First-principles data

Crystal	Symmetry	Method	Result
rhombohedral FeH6Th	R-3m	r2SCAN shifted to the HSE06 gap	static index of refraction (electronic only) 2.62; high-frequency dielectric constant ε_∞ 6.87; n at 589 nm 2.75; long-wavelength birefringence 0.045; birefringence Δn at 589 nm 0.060; reciprocal dispersive power 16
monoclinic O8VW2Y	P2/c	r2SCAN+U shifted to the HSE06 gap	static index of refraction (electronic only) 2.55; high-frequency dielectric constant ε_∞ 6.51; n at 589 nm 2.43; long-wavelength birefringence 0.585; birefringence Δn at 589 nm 0.218; direct-transition absorption onset at α = 1 × 10⁴ cm⁻¹ 1.03 eV
monoclinic RbRh3S5	C2/m	r2SCAN shifted to the HSE06 gap	static index of refraction (electronic only) 3.47; high-frequency dielectric constant ε_∞ 12.1; n at 589 nm 4.44; long-wavelength birefringence 0.313; birefringence Δn at 589 nm 0.922; direct-transition absorption onset at α = 1 × 10⁴ cm⁻¹ 1.56 eV
rhombohedral CrMg2S8Y3	R-3m	r2SCAN shifted to the HSE06 gap	static index of refraction (electronic only) 2.32; high-frequency dielectric constant ε_∞ 5.38; n at 589 nm 2.48; long-wavelength birefringence 0.017; birefringence Δn at 589 nm 0.027; direct-transition absorption onset at α = 1 × 10⁴ cm⁻¹ 2.66 eV
trigonal Cl6InMgPu	P-31c	r2SCAN+rVV10 shifted to the HSE06 gap	static index of refraction (electronic only) 1.75; high-frequency dielectric constant ε_∞ 3.07; n at 589 nm 1.78; long-wavelength birefringence 0.024; birefringence Δn at 589 nm 0.025; reciprocal dispersive power 33
rhombohedral BaCs4F6	R-3c	r2SCAN shifted to the HSE06 gap	static index of refraction (electronic only) 1.51; high-frequency dielectric constant ε_∞ 2.27; n at 589 nm 1.52; long-wavelength birefringence 0.005; birefringence Δn at 589 nm 0.006; reciprocal dispersive power 77
La2HfO5	C2/c	r2SCAN shifted to the HSE06 gap	static index of refraction (electronic only) 2.01; high-frequency dielectric constant ε_∞ 4.05; n at 589 nm 2.05; long-wavelength birefringence 0.033; birefringence Δn at 589 nm 0.037; reciprocal dispersive power 40
MgZn3Te4	I-42m	r2SCAN+rVV10 shifted to the HSE06 gap	static index of refraction (electronic only) 2.61; high-frequency dielectric constant ε_∞ 6.79; n at 589 nm 2.84; long-wavelength birefringence 0.002; birefringence Δn at 589 nm 0.001; direct-transition absorption onset at α = 1 × 10⁴ cm⁻¹ 2.49 eV